First-principles data

Crystal & Space group & Theory & Direct-transition absorption onset at α = 1 × 10⁴ cm⁻¹ [eV] & Calculated energy difference ΔE (absorption onset minus band gap) [eV] & Direct-transition absorption onset at α = 10 × 10⁴ cm⁻¹ [eV] & Direct-transition absorption coefficient α(589 nm) [per μm] & Limiting efficiency of a 0.5-micrometre-thick solar cell based on the direct absorption spectrum [%] \\
\hline
K₃Cd₂Cl₇ & I4/mmm & r2SCAN+rVV10 shifted to the HSE06 gap & 4.56 & 0.61 & 6.07 & 0.00 & 0.0 \\
Rb3PdH5 & P4/mbm & r2SCAN shifted to the HSE06 gap & 3.92 & 0.12 & 4.54 & 0.00 & 0.1 \\
C22H30CoN12O8 & P-1 & r2SCAN+rVV10 shifted to the HSE06 gap & 4.80 & 0.63 & 6.03 & 0.00 & 0.0 \\
RbVI₃ & P6₃cm & r2SCAN+U+rVV10 shifted to the HSE06 gap & 3.85 & 0.12 & 4.71 & 0.00 & 0.2 \\
HgBrF5 & C2/c & r2SCAN+rVV10 shifted to the HSE06 gap & 4.50 & 0.87 & 5.48 & 0.00 & 0.0 \\
C₈H₁₀FNO₄ & C2 & r2SCAN+rVV10 shifted to the HSE06 gap & 6.28 & 0.12 & 6.39 & 0.00 & 0.0 \\
Ce₃MgAlS₇ & P6₃ & r2SCAN shifted to the HSE06 gap & 3.46 & 0.28 & 5.13 & 0.00 & 1.0 \\
C₈H₁₈Si₂ & P2₁/c & r2SCAN+rVV10 shifted to the HSE06 gap & 6.33 & 0.05 & 6.40 & 0.00 & 0.0 \\
La₂GeWO₈ & I4̄ & r2SCAN shifted to the HSE06 gap & 4.81 & 0.17 & 4.93 & 0.00 & 0.0 \\
C₆H₉N₃OS & P2₁/c & r2SCAN+rVV10 shifted to the HSE06 gap & 4.24 & 0.00 & 4.28 & 0.00 & 0.0 \\
C₃H₆N₁₄O₂ & P1̄ & r2SCAN+rVV10 shifted to the HSE06 gap & 4.64 & 0.05 & 4.64 & 0.00 & 0.0 \\
Hg₃(BO₃)₂ & R3̄c & r2SCAN+rVV10 shifted to the HSE06 gap & 4.14 & 0.25 & 4.19 & 0.00 & 0.0 \\
Sr₆YCr(BO₃)₆ & R3̄ & r2SCAN+U shifted to the HSE06 gap & 5.89 & 0.52 & 5.98 & 0.00 & 0.0 \\
TlFeCl₄ & P2₁/m & r2SCAN+U+rVV10 shifted to the HSE06 gap & 3.11 & 0.05 & 3.24 & 0.00 & 3.2 \\
Ac(OH)2Br & P21/m & r2SCAN shifted to the HSE06 gap & 5.81 & 0.04 & 6.67 & 0.00 & 0.0 \\
BaPuF₅ & P4/mmm & r2SCAN shifted to the HSE06 gap & 5.94 & 2.30 & 6.57 & 0.00 & 0.0 \\